1. Li2CeBr4Cl2 (C2/m): r2SCAN+rVV10 unit cell volume 490.1 Å³, number of formula units Z 2
2. AgCoBiO4 (R-3): PBE+U cell volume V (hexagonal axes, Z = 6) 690.5 Å³
3. Tl2SrSb4O12 (R-3): r2SCAN+rVV10 unit cell volume (hexagonal axes, 57 atoms) 904.6 Å³
4. Mg2Al2S3Te2 (P-3m1): optB86b-vdW conventional cell volume (9 atoms) 216.2 Å³, volume per atom 24.03 Å³
5. LiSrGaN2 (P21/c): HSEsol unit cell volume 253.6 Å³, number of formula units Z 4, volume per atom 12.68 Å³
6. Sr2Zr2Sb2OF2 (I4/mmm): SevenNet-0 (machine-learned potential) cell volume (18 atoms) 382.5 Å³, volume per atom 21.25 Å³
7. PtS2Cl2 (C2/m): rev-vdW-DF2 cell volume V 207.7 Å³, number of atoms in the cell 10
8. Ti20S21 (Pmm2): r2SCAN+rVV10 cell volume V 612.5 Å³, number of formula units Z 1
9. Nb2NiSe4S2 (C2/m): r2SCAN+rVV10 cell volume V 378.9 Å³, number of formula units Z 2, volume per atom 21.05 Å³
10. LaIr3B2 (P6/mmm): DFT (r2SCAN) unit cell volume 83.28 Å³, number of atoms in the cell 6, volume per atom 13.88 Å³
11. Cd4Bi2O (I4/mmm): DFT (LDA) conventional cell volume 312.2 Å³, number of formula units Z 2
12. ThCr2Si2-type YIr2Si2: DFT-PBEsol volume of the conventional unit cell 161.5 Å³, number of formula units Z 2
13. Cs2AuRhCl6 (P-3m1): DFT (r2SCAN) unit-cell volume (Z = 1) 297.2 Å³
14. RuSi (Immm): HISS cell volume V (8 atoms) 103.1 Å³, volume per atom 12.89 Å³
15. BaPbZr2O6 (I4mm): MACE-MPA-0 (machine-learned potential) unit cell volume 306.8 Å³, number of atoms in the cell 20
16. Ba2Bi3F13 (P1): DFT-PBE conventional cell volume (18 atoms) 301.9 Å³
17. ZnSnN2 (Ima2): PET-OMAD-S (machine-learned potential) cell volume V 430.7 Å³, number of atoms in the cell 32, volume per atom 13.46 Å³
18. Ba6SnS8 (Fm-3m): DFT-PBEsol unit cell volume 1941 Å³, number of atoms in the cell 60, volume per atom 32.35 Å³
19. NaScTiO4 (Pmc21): r2SCAN+rVV10 volume of the unit cell (28 atoms) 304.6 Å³
20. InGa2P2Sb (Imm2): DFT-PBEsol unit cell volume (Z = 2) 291.1 Å³
21. cubic SrTiO3: DFT-PBEsol volume of the conventional unit cell (Z = 1) 59.13 Å³
22. CaY3S4 (Pmmm): DFT (r2SCAN) volume of the conventional unit cell (Z = 1) 171.7 Å³
23. rock-salt LiBr (Fm-3m): DFT-PBE unit cell volume 167.4 Å³, number of atoms in the cell 8
24. YCuSe2 (P21/c): r2SCAN+rVV10 cell volume (16 atoms) 333.3 Å³, volume per atom 20.83 Å³